Calculated properties

r²SCAN predicts that Ge1 Ni2 Si1 (P21/m) has a L* value of 78, a color coordinate a* of -1, a color parameter b* of 5 and a chroma in the CIE L*a*b* colour space of 5.
r2SCAN+rVV10 gives C7H6BrNO (P212121) a nearest-neighbour H–O distance of 1.01 angstrom, a nearest-neighbour C–H distance of 1.08 angstrom, a nearest-neighbour C–N distance of 1.28 angstrom, a C–C nearest-neighbor distance of 1.38 angstrom and a nearest-neighbour C–Br distance of 1.90 angstrom.
r²SCAN gives Cu31Zr27Zn26Si16 metallic glass (remark: a learned potential made the glass; some cells are partly ordered) a harmonic specific heat at 100 K of 0.236 J g⁻¹ K⁻¹, a harmonic specific heat at 150 K of 0.297 J g⁻¹ K⁻¹, a harmonic specific heat at 200 K of 0.327 J g⁻¹ K⁻¹, a harmonic specific heat at 250 K of 0.344 J g⁻¹ K⁻¹, a harmonic specific heat at 300 K of 0.354 J g⁻¹ K⁻¹ and a harmonic specific heat at 400 K of 0.364 J g⁻¹ K⁻¹.
r²SCAN predicts that ScZrFeNi (P4mm) has a Fermi-level DOS projected onto Sc 3d orbitals (per eV per Sc atom) of 0.39, a Fermi-level DOS projected onto Zr 4d orbitals (per eV per Zr atom) of 0.43, a Fermi-level DOS projected onto Fe 3d orbitals (per eV per Fe atom) of 0.62 and a Fermi-level DOS projected onto Ni 3d orbitals (per eV per Ni atom) of 0.31.
GGA-PBEsol gives Ge2 Si1 (P3m1) ((0001) biaxial strain, ε = -1.5%) a strain-induced change in total energy of 5.897 meV per atom and a mean in-plane normal stress in the tension-positive convention of -2.960 GPa.
r²SCAN predicts that Be8 Bi1 Pb1 Si8 Zr9 (P2/m) has a rigidity modulus of 75 GPa and a Young's modulus of elasticity of 183 GPa.
r²SCAN predicts that Fe3NiSi (P213) has a nearest-neighbour Ni–Si distance of 2.29 angstrom and a nearest-neighbour Fe–Si distance of 2.49 angstrom.
r2SCAN+rVV10 predicts that In1 Pa2 Sb3 (P-4m2) has an occupation n_5s per Sb atom of 1.4, an occupied Sb 5s band center relative to the Fermi level of -9.37 eV, an occupation n_5p per Sb atom of 3.2 and an occupied Sb 5p band center relative to the Fermi level of -2.68 eV.
r²SCAN predicts that P2 Pd15 (R-3) has a main component Vzz of the EFG tensor at P of -2.31 ×10²¹ V/m² and a (Vxx − Vyy)/Vzz at the P site of 0.00.
r2SCAN+U predicts that Ce1 Ga1 I6 In2 (R3) has an electron DOS mass mde of 17 mₑ, a CB effective density of states at 300 K of 1.8e+21 cm⁻³, an energy offset of the next same-spin conduction band of 0.00 eV, an exchange splitting between the conduction band minima of the two spin channels of 0.89 eV, a hole effective mass mp* of 1.2 mₑ and a hole DOS effective mass of 0.98 mₑ.
r²SCAN gives Au2 In1 Mg7 (I4/mmm) an E_form of -0.35 eV per atom.
r²SCAN gives AgAuF4 (I4/mcm) a Fröhlich coupling constant α for electrons of 2.79, a polaron binding energy E_pol (electron) of 76 meV, a polaronic electron mass of 3.4 mₑ, a hole Fröhlich parameter αh of 3.69, a binding energy E_pol of a hole polaron of 102 meV and a polaron-renormalised hole mass of 8.4 mₑ.
r2SCAN+rVV10 predicts that As2 Ba5 Bi1 (I4/mcm) has a total spin magnetic moment with spin-orbit coupling of 0.99 μB per formula unit.
BEEF-vdW gives Er1 Pd1 Sb1 (F-43m) an E_form of -1.05 eV per atom.
r²SCAN predicts that Ni2 Sc3 Zn3 (P-62m) has an unscreened Drude ħω_p of 3.74 eV, a lowest unscreened intraband plasma energy over electric-field directions of 2.93 eV, a lowest plasmon frequency of 13.56 eV, a localised surface plasmon Q factor (−ε1/ε2) for 633 nm light of 0.40, an opaque-surface solar absorptance α_sol of 35 % and a luminous transmittance of a 10 nm thick film of 29 %.
r2SCAN+rVV10 predicts that Au1 Ge1 Se3 (C2/m) (remark: metallic, and in good metals electrons carry most of the heat) has a K/μ of 2.62, a vl of 2.59 km/s, a shear-wave speed cs of 1.30 km/s, an average elastic wave velocity vm of 1.46 km/s, a θD of 148 K and a κph,min of 0.34 W/mK.
r2SCAN+rVV10 predicts that Br1 Cu1 Hg1 Se1 (Pmma) has an E_form of -0.33 eV per atom.
r²SCAN predicts that B1 Eu1 Pd3 (Pm-3m) has an E_form of -0.52 eV per atom.
MACE-MPA-0 (machine-learned potential) predicts that Ga1 Ir1 V1 (P-62m) has a lowest optical phonon frequency at Γ (imaginary shown as negative) of 41.54 cm-1.
r2SCAN+rVV10 shifted to the HSE06 gap predicts that Nd2 Rb3 S6 Tb1 (C2/m) has a long-wavelength index of refraction of 2.16, an electronic contribution to the dielectric constant of 4.66, an index of refraction n for 589 nm light of 2.26, a long-wavelength refractive-index anisotropy of 0.101, a birefringence (λ = 589 nm) of 0.129 and a reciprocal dispersive power of 14.
r²SCAN gives Ba3 Ga8 Sn3 (C2/m) a Fermi-level DOS projected onto Ba 5d orbitals (per eV per Ba atom) of 0.32, a Fermi-level DOS projected onto Ga 4s orbitals (per eV per Ga atom) of 0.073, a Fermi-level DOS projected onto Ga 4p orbitals (per eV per Ga atom) of 0.27, a Fermi-level DOS projected onto Sn 5s orbitals (per eV per Sn atom) of 0.058 and a Fermi-level DOS projected onto Sn 5p orbitals (per eV per Sn atom) of 0.21.
r2SCAN with HSE06 band edges gives a bismuth-site vacancy (V(Bi)) in Bi1 Ga1 O6 Te1 (P312) a luminescence band width at 300 K for capture of an electron by the defect with charge -2 of 0.71 eV.
r²SCAN gives As3 In1 Pt4 Sr2 (P-4m2) an optical absorption per unit volume of a small spherical particle in water between 400 and 700 nm of 24 μm²/μm³ and an optical absorption per unit volume of a small spherical particle in water between 700 and 1350 nm of 7.4 μm²/μm³.
PET-MAD-S 1.6 (machine-learned potential) predicts that a Ca2 Pd6 Sb1(100) slab (C2/m) (thickness t = 9.5 Å) has a γ_surf of 1.19 J/m².
r²SCAN gives Cr2 Si2 Tb1 (I4/mmm) (remark: 4f moments left out) a d(log moment)/d(log volume) of 1.06 and an inverse volume compressibility of 102 GPa.
r2SCAN+rVV10 gives S3 Se1 Ta10 (P4mm) a nearest-neighbour Ta–S distance of 2.53 angstrom, a nearest-neighbour Ta–Se distance of 2.64 angstrom and a Ta–Ta nearest-neighbor distance of 2.84 angstrom.
r2SCAN shifted to the HSE06 gap predicts that O6 Sb1 Sr2 Y1 (Fm-3m) has a long-wavelength index of refraction of 1.86, an electronic contribution to the dielectric constant of 3.47, an index of refraction n for 589 nm light of 1.89, a reciprocal dispersive power of 47, a direct absorption onset at α = 1 μm⁻¹ of 6.33 eV and a calculated onset–gap separation (E_onset − E_gap) of 0.83 eV.
r2SCAN+rVV10 predicts that Ba2Sr2BeO5 (Pmc21) has a density of 5.31 g cm⁻³, an E_hull (compound itself excluded from the hull) of 32 meV per atom and a cohesive energy of 5.60 eV per atom.
r2SCAN+U predicts that CuCrF6 (R-3) has a specific isochoric heat capacity cv at T = 298 K of 0.705 J g⁻¹ K⁻¹.
r2SCAN+rVV10 with HSE06 band edges gives a Ti3Al(0001) contact on Li3P(0001) (remark: this method failed a lab check: a barrier's change between two metals on one substrate) an n-type Schottky barrier of -0.300 eV and a p-type Schottky barrier of 1.59 eV.
r²SCAN predicts that delta-ZnAu2(CN)4 has a K/μ of 2.99, a vl of 2.61 km/s, a shear-wave speed cs of 1.25 km/s, an average elastic wave velocity vm of 1.41 km/s, a θD of 158 K and a κph,min of 0.40 W/mK.
HSE predicts that Ho1 Na2 O8 P1 W1 (Ibca) (remark: 4f levels left out) has a calculated VBM–CBM gap of 6.47 eV.